Formula; Space group; Method; Result
hexagonal zinc(II) oxide; P63mc; DFT (r2SCAN); cell volume V (12 atoms) 141.6 Å³
tetragonal CaPt2P2; I4/mmm; DFT (LDA); "cell volume V 163.0 Å³; number of atoms in the cell 10"
orthorhombic Ta4NbW; Amm2; DFT (r2SCAN); "cell volume V (Z = 2) 211.4 Å³; volume per atom 17.61 Å³"
hexagonal Ti3Ir2Ga3; P-62m; DFT (LDA); cell volume V (Z = 1) 121.0 Å³